With DFT-HSE06, we obtain for La3PbO2 (space group Fmmm) a unit-cell volume of 569.2 Å³ and a number of formula units Z of 4.

With MACE-MPA-0 (machine-learned potential), we obtain for Rb3NbO8 (space group I-42m) a unit-cell volume of 425.3 Å³, a number of atoms in the cell of 24 and a volume per atom of 17.72 Å³.

With MACE-MPA-0 (machine-learned potential), we obtain for CdZnO2 (space group R-3m) a unit-cell volume (hexagonal axes, 24 atoms) of 283.7 Å³.

With vdW-DF-C09, we obtain for zincblende GaBi (space group No. 216) a unit-cell volume (8 atoms) of 260.8 Å³ and a volume per atom of 32.60 Å³.

With vdW-DF-cx, we obtain for Ni1 Sb2 Tl1 (space group No. 115) a unit-cell volume of 117.6 Å³ and a number of formula units Z of 1.

Calculations on Ba2Cu4Sn3Bi (space group P-4m2) with DFT-HSE06 yield a unit-cell volume of 243.9 Å³, a number of atoms in the cell of 10 and a volume per atom of 24.39 Å³.

Calculations on Ga1 Si1 Ti1 (space group No. 63) with DFT-HSE06 yield a unit-cell volume (Z = 4) of 178.2 Å³.

Calculations on Li3Zn2Si2 (space group P3m1) with r²SCAN+rVV10 yield a unit-cell volume of 121.2 Å³ and a number of atoms in the cell of 7.

With r²SCAN+rVV10, we obtain for BaCaP2O6 (space group P312) a unit-cell volume of 155.8 Å³ and a number of formula units Z of 1.

Calculations on rutile HfO2 (space group P42/mnm) with DFT-r2SCAN yield a unit-cell volume (6 atoms) of 75.38 Å³.

Calculations on Ca1 La1 Ni1 (space group No. 107) with DFT-PBEsol yield a unit-cell volume (Z = 2) of 158.2 Å³ and a volume per atom of 26.36 Å³.

With DFT-r2SCAN, we obtain for B2 Ba1 H1 Rh2 (space group No. 139) a unit-cell volume of 167.0 Å³ and a number of formula units Z of 2.

Calculations on Ge1 O4 Sn1 (space group No. 65) with MACE-MPA-0 (machine-learned potential) yield a unit-cell volume of 133.5 Å³ and a number of formula units Z of 2.

Calculations on Mo1 N2 W1 (space group No. 51) with DFT-PBE (remark: doubtful: the cells may differ in a second way, such as a distortion that only some of them made, so their differences needn't come from the stated change) yield a unit-cell volume of 81.13 Å³ and a number of formula units Z of 2.

With DFT-PBEsol, we obtain for Li8Pb5 (space group I4/mmm) a unit-cell volume of 524.4 Å³ and a number of formula units Z of 2.

With DFT-PBEsol, we obtain for O6 Pb1 Sc2 Sn1 (space group No. 146) a unit-cell volume (hexagonal axes, 30 atoms) of 387.8 Å³.

With DFT-HSE06, we obtain for Ca2 Hf1 Sb4 Zr1 (space group No. 10) a unit-cell volume of 224.1 Å³, a number of formula units Z of 1 and a volume per atom of 28.02 Å³.

Calculations on Ag4 Au3 Cu2 In3 (space group No. 156) with DFT-HSE06 yield a unit-cell volume of 218.0 Å³ and a number of formula units Z of 1.

With PET-MAD-S 1.6 (machine-learned potential), we obtain for Ba1 Ca1 Zn1 (space group No. 12) a unit-cell volume (Z = 4) of 460.2 Å³ and a volume per atom of 38.35 Å³.

With DFT-r2SCAN, we obtain for Ge1 Sc2 Te4 (space group No. 12) a unit-cell volume (Z = 2) of 421.1 Å³.

With DFT-r2SCAN, we obtain for B2 Nb1 Ta1 (space group No. 26) a unit-cell volume of 90.71 Å³ and a number of formula units Z of 2.

Calculations on Co1 Mn1 Si4 (space group No. 123) with DFT-r2SCAN yield a unit-cell volume (Z = 1) of 75.66 Å³.

With PET-OMat-S (machine-learned potential), we obtain for Al4 Au2 La2 Pd1 Pt1 (space group No. 38) a unit-cell volume of 413.0 Å³ and a number of formula units Z of 2.

Calculations on Heusler HfPd₂Sn (space group No. 225) with optB86b-vdW yield a unit-cell volume (Z = 4) of 281.8 Å³.

Calculations on Cu1 In1 O2 (space group No. 194) with DFT (LDA) yield a unit-cell volume (Z = 2) of 105.2 Å³.

Calculations on SrMgTi2O6 (space group I-42m) with MACE-MPA-0 (machine-learned potential) yield a unit-cell volume of 227.4 Å³, a number of atoms in the cell of 20 and a volume per atom of 11.37 Å³.

With DFT-PBEsol, we obtain for hexagonal WN (space group No. 187) a unit-cell volume (Z = 1) of 20.20 Å³ and a volume per atom of 10.10 Å³.

With MACE-MPA-0 (machine-learned potential), we obtain for Cs2HfCl6 (space group Fm-3m) a unit-cell volume of 1256 Å³ and a number of formula units Z of 4.

Calculations on Ag1 C1 Ti3 (space group No. 63) with DFT-r2SCAN yield a unit-cell volume (Z = 4) of 295.0 Å³.

Calculations on Al2GeSe (space group P-4m2) with DFT-HSE06 yield a unit-cell volume (4 atoms) of 95.40 Å³ and a volume per atom of 23.85 Å³.

With DFT-r2SCAN, we obtain for Fe1 Si1 Tb1 (space group No. 129) a unit-cell volume of 109.4 Å³, a number of formula units Z of 2 and a volume per atom of 18.23 Å³.

Calculations on Al1 As1 In3 P3 (space group No. 25) with DFT-HSE06 yield a unit-cell volume of 199.3 Å³ and a number of atoms in the cell of 8.